Calculated properties

formula & space group & case & functional & result \\
\hline
Nb3Ga2(211) & P4/mbm & Nb-terminated, with 2 Ga beneath & r2SCAN & WF 4.41 eV \\
AuTeCl7 & P-1 & - & r2SCAN+rVV10 & nearest-neighbour bond length d(Au–Cl) 2.29 Å; nearest-neighbour bond length d(Te–Cl) 2.33 Å \\